Simulation summary

crystal; symmetry; theory; remark; result
BaSrBiBr; No. 166; r²SCAN+D4; -; "unit cell volume (hexagonal axes) 1008 Å³; number of atoms in the cell 24; volume per atom 41.99 Å³"
MoSTe; No. 216; PBEsol; -; "unit cell volume 1043 Å³; number of formula units Z 16; volume per atom 21.73 Å³"
Li2AcGa; No. 225; r²SCAN+rVV10; -; unit cell volume (Z = 4) 355.4 Å³
Li7NbO6; No. 1; HSE06; -; "unit cell volume (14 atoms) 124.3 Å³; volume per atom 8.880 Å³"
HgWO4; No. 15; r²SCAN+D4; -; "unit cell volume (24 atoms) 324.2 Å³; volume per atom 13.51 Å³"
Hf3TeS5; No. 156; r²SCAN; -; unit cell volume (18 atoms) 448.4 Å³
SrAg2SnS2Se2; C2; HSE06; -; "unit cell volume 415.8 Å³; number of formula units Z 2"
In4P3Sb; No. 38; LC-ωPBE; -; "unit cell volume 422.5 Å³; number of formula units Z 2"
In2AlI7; No. 1; r²SCAN+rVV10; -; unit cell volume (Z = 1) 431.1 Å³
ordered GaSb0.5P0.5; No. 115; PBEsol+D3; -; "unit cell volume 96.23 Å³; number of atoms in the cell 4"
Sr2PbMnO6; No. 164; CHGNet 0.3.0 (machine-learned potential); not the ground state; unit cell volume (Z = 1) 153.2 Å³
Hf2AgPdCu2; No. 139; WC; -; "unit cell volume (24 atoms) 380.3 Å³; volume per atom 15.84 Å³"